DFT results

Calculations on La2Pt3 [Immm, orthorhombic] with r2SCAN yield an interband ε2 (0.5 eV) of 41, an interband ε2 (0.75 eV) of 19, an interband ε2 (1 eV) of 18, an interband ε2 (1.25 eV) of 20, an interband ε2 (1.5 eV) of 17 and an interband ε2 (2 eV) of 15.

With r2SCAN, we obtain for VWSi4 [C2/m] a states at the Fermi level of 0.31 per eV per atom.

With LAK, we obtain for ilmenite-type O3SiZn an energy of formation of -2.41 eV per atom. Experimentally, O3SiZn (phase not stated) has a formation enthalpy of -1260 kJ/mol (298 K).

Calculations on AsSc3Te [P21/m, monoclinic] with PET-OMat-S (machine-learned potential) (remark: without LO-TO splitting) yield a top optical phonon of 262 cm⁻¹.

With r²SCAN+rVV10, we obtain for C4H12FNO4Os [Aem2] a nearest neighbours (H–C) of 1.09 Å, a nearest neighbours (N–C) of 1.49 Å, a nearest neighbours (Os–O) of 1.72 Å and a nearest neighbours (Os–F) of 2.10 Å.

With TASK, we obtain for rock-salt OZn [Fm-3m, cubic] (under uniaxial strain of -1.5% in the [111] direction) a mean electron mass of 0.25 electron masses. Experimentally, unstrained OZn (phase not stated) has an electron mass of 0.27 m_e (4 K).

With r2SCAN, we obtain for La4Al3Sn [Pmm2] a states at the Fermi level of 0.63 per eV per atom.

Calculations on Ag2GaMgZn [P3m1, trigonal] with r2SCAN yield a colour CIELAB (L*) of 82, a colour CIELAB (a*) of -1, a colour CIELAB (b*) of -7 and a colour CIELAB (C*) of 7.

Calculations on BaPd3S4 [Pm-3n, cubic] with r2SCAN yield a mean Bader basin volume (Ba) of 21.1 Å³, a mean Bader basin volume (Pd) of 19.4 Å³ and a mean Bader basin volume (S) of 20.5 Å³.

With PBEsol, we obtain for CuO2Rb5Te [P4/mmm, tetragonal] a shear modulus (Hill average) of 9.38 GPa, a Young's modulus (Hill average) of 24.67 GPa, an elastic constant C11 of 40.48 GPa, an elastic constant C12 of 8.82 GPa and an elastic constant C13 of 14.21 GPa.

Calculations on PdC10N2H8Br2Cl2 [P-1, triclinic] with r²SCAN+rVV10 yield a quadrupole coupling size (Br) of 567 MHz, a highest NQR line (Br) of 284 MHz, a field gradient Vzz (Cl) of 18.3 ×10²¹ V/m², a field gradient's asymmetry (Cl) of 0.13, a quadrupole coupling size (Cl) of 36.2 MHz and a highest NQR line (Cl) of 18.2 MHz.

With r2SCAN, we obtain for the CaMgO6Si2(010) surface [C2/c, monoclinic] (top layer Mg, then 2 O) an outer atoms move out from slab middle (Mg) of -0.92 Å.

Calculations on BaGe4O9 [P321, trigonal] with derived from HSE06, and from the study of self-trapping (r²SCAN, with the carrier's self-interaction removed), with any spin-orbit correction yield a calculated band gap, with any spin-orbit shift, less the depth of the self-trapped hole's level of 2.86 eV.

Calculations on I-42d AgGaTe2(110) on I-42d CdSnAs2(110) with r²SCAN+rVV10 (remark: not checked against measurements) yield a valence offset (film less substrate) of 0.13 eV and a conduction offset (film less substrate) of 0.75 eV.

With r²SCAN+rVV10, we obtain for CdCl2-type NiO2 a calculated band gap of 1.23 eV.

Calculations on AuInTe3Zr [P21/m, monoclinic] with r²SCAN+rVV10 yield an elastic constant (C11) of 43.7 GPa, an elastic constant (C12) of 19.8 GPa, an elastic constant (C13) of 33.3 GPa, an elastic constant (C22) of 72.2 GPa, an elastic constant (C23) of 23.1 GPa and an elastic constant (C33) of 54.0 GPa.